DFT results

α-BaZn2As2 (space group No. 62), substitutional K impurity at the Ba site by HSE06 -> trap level E_t − E_v (0/−1) 0.00 eV, trap depth E_c − E_t (0/−1) 0.78 eV